{"compound": "La3YTe4O4", "space_group": "C2, monoclinic", "method": "SevenNet-0 (machine-learned potential)", "volume of the unit cell (Z = 2) [Å³]": 558.4}
{"compound": "LiYPdGe", "space_group": "F-43m, cubic", "method": "BEEF-vdW", "cell volume [Å³]": 281.5, "number of formula units Z": 4}
{"compound": "BeZnSe2", "space_group": "P3m1, trigonal", "method": "DFT (PBE)", "unit-cell volume [Å³]": 81.77, "number of atoms in the cell": 4, "volume per atom [Å³]": 20.44}
{"compound": "TmBi2O4I", "space_group": "P4/mmm", "method": "DFT (PBEsol)", "unit cell volume [Å³]": 142.6, "number of formula units Z": 1}
{"compound": "Mg2GeZnO4", "space_group": "P4/mmm, tetragonal", "method": "r2SCAN meta-GGA", "cell volume (8 atoms) [Å³]": 84.32}
{"compound": "Hf5Sn3", "space_group": "P63/mcm, hexagonal", "method": "r2SCAN meta-GGA", "unit cell volume [Å³]": 349.1, "number of formula units Z": 2}
{"compound": "GeNiSi", "space_group": "F-43m", "method": "PET-MAD-S 1.6 (machine-learned potential)", "cell volume (Z = 4) [Å³]": 168.7}
{"compound": "CdPbTe2", "space_group": "R3m, rhombohedral", "method": "vdW-DF2", "cell volume (hexagonal axes) [Å³]": 1103, "number of atoms in the cell": 24}
{"compound": "ZrSiN2O", "space_group": "Cc", "method": "DFT (PBE)", "unit cell volume [Å³]": 313.1, "number of formula units Z": 4}
{"compound": "Zr2O", "space_group": "P42/mnm", "method": "DFT (PBEsol)", "unit cell volume (Z = 2) [Å³]": 93.55}
{"compound": "Mg3Au", "space_group": "P63/mmc, hexagonal", "method": "PET-OMAD-S (machine-learned potential)", "cell volume (Z = 2) [Å³]": 158.8}
{"compound": "Ta3RhGe2C", "space_group": "F-43m, cubic", "method": "r2SCAN meta-GGA", "cell volume (Z = 16) [Å³]": 1632, "volume per atom [Å³]": 14.57}